Simulation summary

Formula; Space group; Theory; Remark; Total spin moment [μB/formula unit]
Mg2Pt2SnSb; R3m; r2SCAN meta-GGA; -; 0.00
Cu3O12Sn2Ta2; Pn-3; r2SCAN+U; the magnetic order is undecided; 0.00
CNiSeTa2; R-3m; r2SCAN+rVV10; -; 0.00
AgAlSe4Zn2; I-42m; r2SCAN+rVV10; -; 0.00
TiMnO4; I-4m2; vdW-DF-C09; -; 3.0
BaKNpO4; I4mm; r2SCAN+U; -; 0.00
As5Se4Ta18; P4/nmm; r2SCAN+rVV10; -; 0.00
CuS2Sc; P3m1; r2SCAN+rVV10; -; 0.00
beryllium phosphide; P-3m1; r2SCAN meta-GGA; -; 0.00
CuF4Na2; P21/c; DFT (PBEsol); -; 1.00
Co2CrNi6; Fmmm; r2SCAN meta-GGA; -; 3.90
NO2UYb; Pnma; r2SCAN meta-GGA; the magnetic order is undecided; 1.0
H4Na3Rh; Cmcm; r2SCAN meta-GGA; -; 0.00
BaNiO6SrW; F-43m; r2SCAN+U; -; 0.00
Ag8Ti; I4/mmm; DFT-LDA; another spin order may be lower; 0.85
Ca2MnN2; C2/m; r2SCAN meta-GGA; -; 0.00
gamma-titanium monohydride; P42/mmc; r2SCAN meta-GGA; -; 0.00
Fe2Mn3Pt; P3m1; OFR2; not the ground state; 16.66
MoMnIrGe; F-43m; DFT-LDA; -; 2.17
AlMn2Zn; P4/mmm; r2SCAN meta-GGA; -; 0.00
Fe3Ga; I4/mmm; r2SCAN meta-GGA; doubtful: it relaxed to a cell whose proportions differ from the given one's by over 8%; 7.50
Li3Ni4Ge2; P-3m1; r2SCAN meta-GGA; the magnetic order is undecided; 0.5
AsPSiZn; I212121; r2SCANh; -; 0.00
Co2NiPt; I-4; r2SCAN meta-GGA; -; 4.95
InU; P4/mmm; DFT-LDA; "doubtful; another spin order may be lower"; 1.40
Lu5Sn3; P63/mcm; r2SCAN meta-GGA; -; 0.00
Fe5Ge; Cmmm; r2SCAN+rVV10; -; 13.11
LaMnNP; P4/nmm; DFT-LDA; -; 0.37
FeGe2LiO6; C2/c; r2SCAN+U; -; 0.00
BaN4P2; Ima2; DFT (PBE); -; 0.00
Ge2NpRh2; I4/mmm; HSE06 hybrid DFT; -; 4.29
AgGd3S7Sn; P63; r2SCAN meta-GGA; -; 7.00